{"compound": "GeAsTe2", "space_group": "P4/mmm", "system": "interstitial S", "method": "r²SCAN+rVV10", "volume that one added S atom takes up [Å³]": 110.4, "change of the cell's net moment with one S atom added [μB]": 0.00}